DFT results

compound, symmetry, method, remark, energy of mixing from PbSe2 and PbS2 in the I4/mcm structure [meV/atom]
Pb2SeS3, Fmm2, DFT (LDA), doubtful: the cell and its end members may not have kept one structure, 16.37